Computed values

Task: estimate the r²SCAN result for Zn3Sn in P-1.
Answer: bulk modulus 58 GPa